Simulation summary

drift-diffusion with the PBEsol/HSE06 barrier run on ZrN/HfO2 (2.3 nm)/SiO2 (0.7 nm) stack with 1 Ti and 1 Zr in the cap plane, 3 vacancies in the oxygen plane, 4 vacancies in the contact plane and 3 O in the second plane finished: threshold voltage = -0.179 V
r2SCAN run on high-k/metal gate stack of TiC over 1.8 nm HfO2 over 0.7 nm SiO2 with 3 N incorporated in the oxygen plane and 4 Ta in the contact plane finished: threshold voltage = -0.0370 V, log10 of the gate leakage = -2.45 A/cm², channel charge = 11.7 10¹²/cm², effective work function = 4.17 eV